Computed values

Np3Rb2CsS8 in R3m by r2SCAN+rVV10 => energy above the convex hull 108 meV per atom, atomization energy per atom 4.60 eV per atom, volumetric mass density 4.56 g/cm3, DFT+SOC formation energy -1.613 eV per atom
BaO in P63/m by r2SCAN+rVV10 => bulk modulus K 37 GPa [observed: BaO (Fm-3m): bulk modulus = 74.06 GPa (298 K, isothermal)]
Mn3Mg8O11 in R-3m by r2SCAN+U => shear elastic modulus 110 GPa, Young's modulus 270 GPa
Pd5NaAs2 in Immm by r²SCAN => electric field gradient Vzz at Na 0.29 ×10²¹ V/m², EFG asymmetry parameter η at the Na site 0.23, absolute value of eQV_zz/h at the sodium nucleus 0.720 MHz, highest Na NQR frequency 0.363 MHz, electric field gradient Vzz at As 11.5 ×10²¹ V/m², EFG asymmetry parameter η at the As site 0.58
Ba5Sr6Ca in Immm by r²SCAN => modulus of hydrostatic compression 10.7 GPa
CaSeO3 in P21/c, p-type transport by HSE06 + spin-orbit coupling => Seebeck coefficient (1e+18 cm⁻³ doping, 300 K) 750 μV K⁻¹, Seebeck coefficient (1e+19 cm⁻³ doping, 300 K) 552 μV K⁻¹, Seebeck coefficient (1e+20 cm⁻³ doping, 300 K) 354 μV K⁻¹, Seebeck coefficient (1e+21 cm⁻³ doping, 300 K) 164 μV K⁻¹
BiAgSe3 in Cmcm by r2SCAN+rVV10 => formation energy from the elements -0.2 eV per atom
Ca2Ge7O16 in P-4b2, Mn substitutional on Ca (MnCa) by the study of a defect in HSE06 (with r2SCAN's lattice and size correction) => donor ionisation energy EC − ED calculated with HSE06 3.93 eV, ionisation energy of the defect's deepest level with respect to the nearer band edge (HSE06) 1.18 eV
Ti5Te in Cmmm by r²SCAN => average volume per atom 18 Å3/atom
L12 Co3V(111) surface, Co3V termination above Co3V by r²SCAN => γ_surf 2.4 J m⁻²
Al4Pt4Ba, thin (101)-oriented layer, about 8 Å thick (on the ordered crystal's own axes) by LDA (remark: doubtful) => density of states N(E) averaged over approximately EF ± 0.2 eV 0.408 states/eV per atom
Cr2In2MnS6 in C2/m by r²SCAN => RMS atomic displacement (Mn, a axis, 298 K) 0.108 Å, √⟨u_b²⟩ of Mn at 298 K 0.097 Å, rms displacement of Mn along c at 298 K 0.099 Å, RMS atomic displacement (In, a axis, 298 K) 0.099 Å, √⟨u_b²⟩ of In at 298 K 0.101 Å, rms displacement of In along c at 298 K 0.090 Å